Simulation summary

When tetragonal NbCs₂SCl₅ (#107) is calculated with r²SCAN+rVV10, the quadrupole coupling size (Nb) is 75.6 MHz, the highest NQR line (Nb) is 12.6 MHz, the field gradient Vzz (S) is -6.92 ×10²¹ V/m², the field gradient's asymmetry (S) is 0.00, the quadrupole coupling size (S) is 11.6 MHz and the highest NQR line (S) is 5.81 MHz.

When tetragonal CuZrSi₂ (#129) is calculated with r2SCAN, the lowest optical phonon at the zone centre (negative if imaginary) is 142.3 cm⁻¹.

When Y2NiGe6 (Amm2) is calculated with r2SCAN, the plasma frequency is 4.06 eV, the rms Fermi velocity is 7.49 ×10⁵ m/s, the resistivity times mean free path is 24.0 ×10⁻¹⁶ Ω m², the lowest plasma frequency is 2.28 eV, the highest plasma frequency is 5.00 eV and the resistivity times mean free path along best axis is 16.1 ×10⁻¹⁶ Ω m².

When tetragonal SnMg₇ (#139) is calculated with r2SCAN, the colour CIELAB (L*) is 93, the colour CIELAB (a*) is 0.00, the colour CIELAB (b*) is 0.00 and the colour CIELAB (C*) is 0.00.